Calculated properties

With r2SCAN+rVV10, we obtain for ordered Mg₀.₅Hg₀.₅Se in P3m1, #156 a conduction-band effective mass parallel to the ab plane of 0.083 m0 and a me* along c of 0.13 m0.
Calculations on CsCuRhF₆ in Imma, #74 with r2SCAN meta-GGA yield a me* along c of 8.1 m0, an electron effective mass along the a axis of 10 m0 and an electron effective mass along the b axis of 15 m0.
With r2SCAN meta-GGA, we obtain for NaLaCu₂F₈ in I422, #97 a conduction-band effective mass parallel to the ab plane of 49 m0.
With r2SCAN meta-GGA, we obtain for BaLaMgRuO6 in I-4 a conduction-band effective mass parallel to the ab plane of 2.8 m0 and a me* along c of 1.4 m0.
With r2SCAN+rVV10, we obtain for La₂NI₃ in C2/m, #12 an electron effective mass along the b axis of 0.83 m0, an electron effective mass along a direction 19° from [100] of 1.8 m0 and a me* (19° from c*) of 3.0 m0.
Calculations on Cu₃In₂GaSe₆ in C2, #5 with r2SCAN meta-GGA yield an electron effective mass along a direction 6° from [100] of 0.052 m0 and a conduction-band effective mass normal to that direction of 0.053 m0.
Calculations on RbK₂InI₄ in P2/m, #10 with r2SCAN+rVV10 yield an electron effective mass along the b axis of 0.35 m0, a me* (5° from c*) of 0.64 m0 and an electron effective mass along a direction 5° from [100] of 1.7 m0.
Calculations on TlMnTiTe₃ in P2₁/m, #11 with r2SCAN+rVV10 yield an electron effective mass along the a axis of 0.44 m0, a me* (⊥ ab) of 11 m0 and an electron effective mass along the b axis of 12 m0.
Calculations on KLiHgS₂ in I-4m2, #119 with r2SCAN meta-GGA yield a conduction-band effective mass parallel to the ab plane of 0.26 m0 and a me* along c of 0.23 m0.
Calculations on MnUSe₃ in Cmcm, #63 with r2SCAN meta-GGA yield an electron effective mass along the a axis of 3.0 m0, an electron effective mass along the b axis of 6.1 m0 and a me* along c of 8.7 m0.
Calculations on Fe₂VS₄ in Cm, #8 with r2SCAN meta-GGA yield an electron effective mass along the b axis of 0.56 m0, a me* at 10° from the (100) plane normal of 11 m0 and an electron effective mass along a direction 10° from [001] of 15 m0.
Calculations on Cs₂TlSc₃F₁₂ in R-3m, #166 with r2SCAN meta-GGA yield a conduction-band effective mass parallel to the ab plane of 3.7 m0.